Simulation summary

compound; symmetry; functional; result
Sr5Sb3O12; #2; SevenNet-0 (machine-learned potential); "unit-cell volume 294.8 Å³; number of atoms in the cell 20"
Ti2SeS3; #12; r2SCAN+rVV10; "unit-cell volume 481.2 Å³; number of formula units Z 4; volume per atom 20.05 Å³"
SrMnO3; Pm-3m; r2SCAN+U; "unit-cell volume (Z = 1) 54.80 Å³; volume per atom 10.96 Å³"
Zn4HgSeTe4; #1; PBEsol; "unit-cell volume 279.4 Å³; number of formula units Z 1"
delafossite CuInO2; R-3m; LDA; unit-cell volume (hexagonal axes, Z = 3) 159.4 Å³
Ga6N5As; #157; SevenNet-0+D3(BJ) (machine-learned potential); unit-cell volume (Z = 1) 156.9 Å³
LaYAlScO6; #146; r²SCAN; unit-cell volume (hexagonal axes, 30 atoms) 418.6 Å³
CoAlO3; R-3; PBEsol; "unit-cell volume (hexagonal axes) 255.0 Å³; number of atoms in the cell 30"
SrBiO2Cl; Cmcm; r²SCAN; unit-cell volume (20 atoms) 401.0 Å³
YLa2O4Cl; #123; SevenNet-l3i5 (machine-learned potential); unit-cell volume (8 atoms) 151.7 Å³
CeFe2GeC; Cmcm; r²SCAN; "unit-cell volume (Z = 4) 297.2 Å³; volume per atom 14.86 Å³"
Li2CaZrAs4; #99; r²SCAN; unit-cell volume (Z = 1) 152.7 Å³
Hf2ZrSnO8; I-42m; SevenNet-l3i5 (machine-learned potential); "unit-cell volume 279.0 Å³; number of formula units Z 2; volume per atom 11.63 Å³"
Li2GeBr4; #139; MS0; "unit-cell volume 407.7 Å³; number of formula units Z 2"
Mn(NH2)2; #137; r2SCAN+rVV10; unit-cell volume (Z = 2) 120.7 Å³
Y3Pt2Zn; #123; HISS; unit-cell volume (Z = 1) 129.5 Å³
Cs2K3AuO2Te; P-4m2; TM; "unit-cell volume 299.9 Å³; number of formula units Z 1"
Mo3Bi; Pm-3n; PBEsol; unit-cell volume (Z = 2) 136.0 Å³
Hf2Mo3Cr; #166; r²SCAN; unit-cell volume (hexagonal axes, 18 atoms) 307.8 Å³
MgMo6Se8; #148; r²SCAN; "unit-cell volume (hexagonal axes) 927.4 Å³; number of formula units Z 3; volume per atom 20.61 Å³"
CdSnCl6; R-3; SevenNet-l3i5 (machine-learned potential); "unit-cell volume (hexagonal axes) 622.3 Å³; number of atoms in the cell 24; volume per atom 25.93 Å³"
LuPdAl; Pnma; r²SCAN; unit-cell volume (12 atoms) 226.6 Å³
BeRe3N6; #36; r²SCAN; "unit-cell volume 416.4 Å³; number of atoms in the cell 40"
CaTi2O5; #59; r2SCAN+rVV10; unit-cell volume (16 atoms) 200.3 Å³
Tb7As3Se6; #162; r2SCAN+rVV10; "unit-cell volume 435.0 Å³; number of formula units Z 1"
ZrTi2Te; #82; r²SCAN; "unit-cell volume (32 atoms) 643.2 Å³; volume per atom 20.10 Å³"
Ti2Mo3Ni; P3m1; EAM (force field); "unit-cell volume (Z = 1) 98.74 Å³; volume per atom 16.46 Å³"
CaHf2Pt2; I4/mmm; HSE06; unit-cell volume (Z = 2) 227.2 Å³
ZnAl2O4 spinel; Fd-3m; HSE06; unit-cell volume (56 atoms) 529.4 Å³
Mg5In2Sn2; C2/m; PET-MAD-S 1.6 (machine-learned potential); unit-cell volume (Z = 2) 430.4 Å³
ScMoN3; #40; PBEsol; "unit-cell volume (20 atoms) 257.0 Å³; volume per atom 12.85 Å³"
barium ditelluride; #205; r²SCAN; unit-cell volume (Z = 4) 566.4 Å³